First-principles data

## Nd$_{2}$Ta$_{2}$O$_{7}$Cl$_{2}$ in C2/m, no. 12
r²SCAN shifted to the HSE06 gap results
remark: 4f levels left out
onset of direct absorption at 1 per μm: 4.78 eV
calculated onset above band gap: 0.11 eV
onset of direct absorption at 10 per μm: 5.56 eV
direct absorption at 589 nm: 0.00 per μm
efficiency of an ideal solar cell 0.5 μm thick by direct absorption: 0.0 %

## YScGeO5 in C2/c
MACE-MPA-0 (machine-learned potential) results
formation energy: -3.00 eV per atom

## SrHfO$_{3}$ in Pnma, no. 62
r²SCAN results
electron Frohlich coupling: 2.55
electron polaron binding: 186 meV
electron polaron mass: 1.2 m_e
mean longitudinal polar phonon: 70 meV

## MgSc$_{2}$S$_{4}$ in Fd$\bar{3}$m, no. 227, neutral S vacancy, sulfur chemical potential at its upper limit
r²SCAN results
unrelaxed formation energy: 4.89 eV
change of net moment: 0.0 μB

## La$_{3}$Cu$_{4}$P$_{4}$O$_{2}$ in I4/mmm, no. 139
r²SCAN results
mean phonon frequency (La): 129 cm-1
mean phonon frequency (Cu): 117 cm-1
mean phonon frequency (P): 255 cm-1
mean phonon frequency (O): 374 cm-1

## LaCe$_{3}$Sm$_{2}$N$_{6}$ in C2/m, no. 12
r²SCAN results
volume: 16.6 Å³ per atom

## Ti$_{2}$Fe$_{2}$RhPtGa$_{2}$ in P$\bar{4}$m2, no. 115
r²SCAN results
formation energy: -0.60 eV per atom

## Zr$_{2}$SnC MAX phase in P6$_{3}$/mmc, no. 194
r²SCAN+rVV10 results
bulk modulus: 141 GPa

## F in R$\bar{3}$m, no. 166, at a pressure of 4 GPa
vdW-DF2 results
remark: doubtful
hole mass (harmonic mean over directions): 2.494 m_e

## TlCrMoF$_{6}$ in C2/c, no. 15
r²SCAN+U results
mean spins with what they induce (Cr): 4 μB
mean spins with what they induce (Mo): 3 μB

## ScHfP$_{2}$ in I4$_{1}$/amd, no. 141
PET-OMAD-S (machine-learned potential) results
shear modulus (Hill average): 71.34 GPa
Young's modulus (Hill average): 180.6 GPa
elastic constant C11: 324.9 GPa
elastic constant C12: 32.87 GPa
elastic constant C13: 32.55 GPa
elastic constant C33: 311.8 GPa

## Pb$_{2}$TiO$_{4}$ in P4$_{2}$/mbc, no. 135
vdW-DF3-opt2 results
volume: 16.3 Å³ per atom

## Cu2CdSiS4 in I-42m, at 300 K
r²SCAN results
lattice thermal conductivity: 4.3 W/(m K)
isotopically pure lattice thermal conductivity: 4.4 W/(m K)
lattice thermal conductivity in 100 nm grains: 2.0 W/(m K)
lattice thermal diffusivity: 2.2 mm²/s
isochoric heat capacity: 1.92 MJ/(m³ K)
heat capacity weighted anharmonic linewidth percent of frequency: 3.4

## Tl$_{3}$YAs$_{2}$O$_{6}$ in P$\bar{3}$m1, no. 164
r²SCAN results
energy above hull: 13 meV/atom
cohesive energy: 4.46 eV/atom
density: 7.11 g/cm³
formation energy with spin-orbit coupling: -1.655 eV/atom

## cubic perovskite SrFeO$_{3}$
PBEsol+DMFT results
largest lasting moment of a d shell in the paramagnet: 3.704 μB
largest instantaneous moment of a d shell: 3.870 μB

## ZnAlAsS in R3m, Pm on Zn's site, in the growth that favours it most
r²SCAN with HSE06 band edges results
remark: further charges may be stable
formation energy with Fermi level at valence band top (charge +1): 0.58 eV
formation energy with Fermi level at valence band top (charge -1): 4.86 eV
formation energy with Fermi level at valence band top (charge -2): 7.68 eV

## β-SiC, C-site P
HSE results
remark: further charges may be stable
transition level below conduction band (+1/0): 0.04 eV
experiment: SiC (6H, P63mc): defect level below the conduction band 0.085 eV (for P, donor)

## C4H8CdO6 in P21/c
HSE results
calculated least direct gap: 6.33 eV
calculated band gap with spin-orbit coupling: 6.33 eV

## RuSiO$_{4}$ in I4$_{1}$md, no. 109
r²SCAN results
density: 5.83 g/cm³
energy above competing phases: 134 meV/atom
cohesive energy: 5.69 eV/atom

## C4H12CuN2O4 in P21/c, at 0.5 GPa
HSE06+D3 results
remark: doubtful: two programs disagree under rVV10
hole mass (harmonic mean over directions): 4.316 m_e

## Zn0.75Cd0.25TiO3 in R-3, random alloy
HSE results
calculated band gap with spin-orbit coupling: 4.77 eV
calculated least direct gap: 4.83 eV
calculated gap bowing: 0.08 eV

## rhombohedral Cr2S3 in R-3
r²SCAN results
effective density of valence states at 300 K: 4.8e+19 per cm³
distance to the next valence band of its spin: 0.00 eV
distance to the valence top of the other spin: 0.06 eV

## Mo–Ni–Nb amorphous alloy (72 at.% Mo, 16 at.% Ni and 12 at.% Nb)
r²SCAN results
remark: a learned potential made the glass; some cells are partly ordered
harmonic heat capacity (100 K): 0.176 J/(g K)
harmonic heat capacity (150 K): 0.223 J/(g K)
harmonic heat capacity (200 K): 0.244 J/(g K)
harmonic heat capacity (250 K): 0.256 J/(g K)
harmonic heat capacity (300 K): 0.262 J/(g K)
harmonic heat capacity (400 K): 0.269 J/(g K)

## Rb$_{3}$IO$_{5}$ in Cmcm, no. 63, electrons as charge carriers
r²SCAN + SOC results
Seebeck coefficient at 300 K (doping 1e+18 per cm³): -428 μV/K
Seebeck coefficient at 300 K (doping 1e+19 per cm³): -235 μV/K
Seebeck coefficient at 300 K (doping 1e+20 per cm³): -82 μV/K